Computed values

Crystal & Symmetry & Method & Result \\
\hline
ordered YSe$_{0.2}$S$_{0.8}$ & C2/m & r2SCAN & ε$_{2}$^inter(3 eV) 1.3; ε$_{2}$^inter(5 eV) 3.6 \\
Rb$_{2}$K$_{6}$Au$_{2}$O & P-31m & r2SCAN & ε$_{2}$^inter(3 eV) 0.63; ε$_{2}$^inter(5 eV) 1.5 \\
Sr$_{3}$Ag$_{2}$Au$_{3}$ & Cmcm & r2SCAN & ε$_{2}$^inter(3 eV) 4.9; ε$_{2}$^inter(5 eV) 4.5 \\
Ca2Mg3Pd2 & C2/m & r2SCAN & ε$_{2}$^inter(0.5 eV) 67; ε$_{2}$^inter(0.75 eV) 53; ε$_{2}$^inter(1 eV) 33; ε$_{2}$^inter(1.25 eV) 20; ε$_{2}$^inter(1.5 eV) 13; ε$_{2}$^inter(2 eV) 5.7 \\
LaY$_{2}$Al$_{3}$ & P4/mmm & r2SCAN & ε$_{2}$^inter(0.5 eV) 9.9; ε$_{2}$^inter(0.75 eV) 27; ε$_{2}$^inter(1 eV) 34; ε$_{2}$^inter(1.25 eV) 35; ε$_{2}$^inter(1.5 eV) 41; ε$_{2}$^inter(2 eV) 29 \\
Eu$_{3}$Rh$_{2}$B$_{2}$N$_{3}$ & I4/mmm & r2SCAN & ε$_{2}$^inter(0.5 eV) 31; ε$_{2}$^inter(0.75 eV) 19; ε$_{2}$^inter(1 eV) 12; ε$_{2}$^inter(1.25 eV) 10; ε$_{2}$^inter(1.5 eV) 11; ε$_{2}$^inter(2 eV) 11 \\
Pt$_{2}$CuAl & P4/mmm & r2SCAN & ε$_{2}$^inter(3 eV) 13; ε$_{2}$^inter(5 eV) 5.7 \\
BaZrZnAs$_{3}$ & P2$_{1}$/m & r²SCAN+rVV10 & ε$_{2}$^inter(0.5 eV) 27; ε$_{2}$^inter(0.75 eV) 19; ε$_{2}$^inter(1 eV) 13; ε$_{2}$^inter(1.25 eV) 11; ε$_{2}$^inter(1.5 eV) 10; ε$_{2}$^inter(2 eV) 8.0 \\